Q: What does r²SCAN give for TiMoPt2 (P4/mmm)?
A: The total DOS at the Fermi energy calculated with SOC is 0.52 per eV per atom.